compound  space group  method  result
triclinic NaLiMnI3Br  P1  r2SCAN  unit cell volume (Z = 1) 272.5 Å³
monoclinic RhRu2O6  C2/m  r2SCAN  unit cell volume 184.7 Å³; number of atoms in the cell 18
trigonal SnBi2Sb2  P-3m1  r2SCAN  conventional cell volume (15 atoms) 475.4 Å³
monoclinic Sr3WP4  C2/m  r2SCAN  unit cell volume (Z = 4) 868.2 Å³
orthorhombic cadmium sulfide  Cmc21  PBE  cell volume V (8 atoms) 207.2 Å³
hexagonal Mn2CSb  P63/mmc  r2SCAN  volume of the unit cell (8 atoms) 109.6 Å³
PbSi5C6  P3m1  GFN1-xTB (tight binding)  unit-cell volume 145.9 Å³; number of atoms in the cell 12
tetragonal NaMg2AlS4  I-42m  r2SCAN  conventional cell volume (16 atoms) 361.2 Å³
monoclinic lutetium tantalate  C2/m  r2SCAN+D3(BJ)-ATM  unit cell volume (24 atoms) 351.9 Å³
AuMg4  I4/mmm  r2SCAN  unit cell volume (Z = 2) 202.1 Å³
MgH2CdO2Cl2  P3m1  r2SCAN  volume of the conventional unit cell 112.5 Å³; number of formula units Z 1
tetragonal AgAuCu2In8  I4/mmm  mBEEF  volume of the unit cell 530.6 Å³; number of formula units Z 2
trigonal Hg2Zn4S3Te3  P3m1  SG4  volume of the conventional unit cell (Z = 1) 305.2 Å³
orthorhombic CsYZnSe3  Cmcm  r2SCAN+D3  cell volume 712.8 Å³; number of atoms in the cell 24
NaLaHf2Se6  Amm2  MACE-MPA-0 (machine-learned potential)  unit cell volume 565.1 Å³; number of formula units Z 2; volume per atom 28.26 Å³
rhombohedral CsTl2BiF6  R3  HISS+SOC  volume of the conventional unit cell (hexagonal axes, 30 atoms) 688.5 Å³; volume per atom 22.95 Å³
Cu2AuGa  Fm-3m  PBEsol  unit cell volume (16 atoms) 219.3 Å³
hexagonal La3Ru2NiSn3  P-62m  MACE-MPA-0 (machine-learned potential)  unit-cell volume (9 atoms) 201.9 Å³
LiNbO3-type magnesium titanate  -  r2SCANh  cell volume (hexagonal axes) 303.0 Å³; number of atoms in the cell 30; volume per atom 10.10 Å³
hexagonal CsVBr3  P63/mmc  SevenNet-0 (machine-learned potential)  unit cell volume 338.6 Å³; number of formula units Z 2
hexagonal YPdP  P63/mmc  LDA  volume of the unit cell (6 atoms) 107.0 Å³
tetragonal HgClI  P-4m2  PET-OMat-S+D3(BJ) (machine-learned potential)  volume of the conventional unit cell 203.7 Å³; number of formula units Z 2; volume per atom 33.95 Å³
zinc blende gallium arsenide  F-43m  LDA  unit cell volume 178.6 Å³; number of formula units Z 4; volume per atom 22.33 Å³
tetragonal CrPt2Pd  P4/mmm  MACE-MPA-0 (machine-learned potential)  volume of the unit cell (Z = 1) 60.29 Å³